ZrSrN₂ in #166
functional: HSEsol
unit cell volume (hexagonal axes, Z = 3): 169.6 Å³

tetragonal strontium stannate in #140
functional: r2SCAN+rVV10
volume of the conventional unit cell (Z = 4): 263.0 Å³
volume per atom: 13.15 Å³

vanadium antimonate (VSbO₄) in #109
functional: r2SCAN+U
volume of the conventional unit cell (24 atoms): 265.0 Å³

MnCo in P-6m2
functional: DFT (LDA)
cell volume V: 19.50 Å³
number of formula units Z: 1

Al₃BP₃As in #25
functional: BEEF-vdW
unit cell volume: 305.3 Å³
number of atoms in the cell: 16

Ga7P6As in Cm
functional: PET-MAD-S 1.6 (machine-learned potential)
volume of the conventional unit cell: 575.7 Å³
number of formula units Z: 2

MoAs in I41md
functional: DFT-PBEsol
volume of the conventional unit cell: 127.3 Å³
number of formula units Z: 4

Au₅Pd₅Mg₂ in #12
functional: DFT-r2SCAN
conventional cell volume (Z = 2): 386.9 Å³
volume per atom: 16.12 Å³

LiNbO3-type ScFeO₃
functional: DFT-r2SCAN
cell volume (hexagonal axes): 324.6 Å³
number of atoms in the cell: 30

Mn2GaTaO6 in R3
functional: r2SCAN+U
volume of the unit cell (hexagonal axes, Z = 3): 328.5 Å³
volume per atom: 10.95 Å³

Nb4B2SnP in P-6m2
functional: WC
cell volume: 119.9 Å³
number of formula units Z: 1

GaSiAsS in #187
functional: r2SCAN+rVV10
unit-cell volume (Z = 2): 178.9 Å³

Na2MnSnCl6 in R3
functional: DFT-r2SCAN
unit cell volume (hexagonal axes, 30 atoms): 761.2 Å³

SnAlBaH in #156
functional: DFT-HSE06
unit cell volume (4 atoms): 97.21 Å³

CoSr₂AsO₆ in #87
functional: DFT-PBEsol
remark: not the ground state
volume of the unit cell (20 atoms): 224.6 Å³

Ga₄InAs₄P in #82
functional: DFT-r2SCAN
cell volume: 464.4 Å³
number of formula units Z: 2
volume per atom: 23.22 Å³